Within HSE06 with spin-orbit coupling, KCu4AsS4 (P21) is found to have an overall uniaxial spin fraction at the conduction band minimum in HSE06 of 60 %, an Eg^dir − Eg (HSE06+SOC) of 0.04 eV and a valence-band-edge valley splitting calculated with HSE06 of 0.000 meV.

K2Sn2BiAs (Pca21) was studied in HSE06 with spin-orbit coupling, where its overall uniaxial spin fraction at the conduction band minimum in HSE06 equals 52 %, its Eg^dir − Eg (HSE06+SOC) equals 0.05 eV and its valence-band-edge valley splitting calculated with HSE06 equals 0.000 meV.